In the lab, MoN (phase not stated) shows a work function of 5.33 eV (capacitor top electrode material). With DFT-PBE, we obtain for the (11-20) surface of MoN (P6_3/mmc, No. 194) (t_film = 4.2 Å) a work function of 4.1 eV.
With DFT-r2SCAN, we obtain for Na2Zn6O7 (C2/m, No. 12) a shear modulus of 35.1 GPa and a Young's modulus of 93 GPa.
Calculations on Pt5S2Br6 (Immm, No. 71) with r2SCAN+rVV10 yield a formation energy of -0.3 eV per atom.
Calculations on ScAlN2 (P4/nmm) with DFT-PBE yield a computed band gap of 0.3 eV.
With DFT-PBE, we obtain for the (10-10) surface of Hf2InC MAX phase (t_film = 8.6 Å) a work function of 3.8 eV.
With DFT-r2SCAN, we obtain for CoWN2 (P63mc) a largest atomic moment of 2.14 μB, a magnetisation of 0.00 T, a size of the spin polarisation at Fermi level of 0.0 % and a lead of parallel spins over the best other order of -9 meV per magnetic atom.
In experiments on Sr2P2O7 (α, Pna21), the density is 3.65 g/cm³ (X-ray). With DFT-r2SCAN, we obtain for alpha-Sr2P2O7 a density of 3.65 g/cm³, an energy above competing phases of -23 meV/atom and a cohesive energy of 5.77 eV/atom.
With DFT (LDA), we obtain for L21 ScPt2Sn a density of states within about 0.2 eV of the Fermi level of 0.521 states/eV per atom and a mean Fermi velocity of 6.361 10⁵ m/s.
Calculations on Sc3NiSi6 (Amm2, No. 38) with DFT-r2SCAN yield a formation energy of -0.6 eV per atom.
In the lab, NaF (Fm-3m) at ambient pressure shows a shear modulus of 30.7 GPa, a Young's modulus of 79.01 GPa (single crystal) and a C11 of 97 GPa (295 K). In the lab, NaF (NaCl structure, Fm-3m) at ambient pressure shows a C12 of 24.3 GPa (single crystal, 298 K, adiabatic, ultrasonic). In the lab, NaF (NaCl type, Fm-3m) at ambient pressure shows a C44 of 28.2 GPa (single crystal, 298 K). Calculations on rock-salt NaF (Fm-3m, No. 225) (external pressure of 6 GPa) with DFT-PBEsol yield a shear modulus (Hill average) of 39.69 GPa, a Young's modulus (Hill average) of 101.6 GPa, an elastic constant C11 of 168.4 GPa, an elastic constant C12 of 30.85 GPa and an elastic constant C44 of 27.00 GPa.
With r2SCAN+rVV10, we obtain for perovskite NaSbO3 a net magnetic moment of 0.0 μB per atom.
Calculations on Na3LiTi2O6 (C2/c) with DFT-HSE06 yield a volume of 10 Å³ per atom.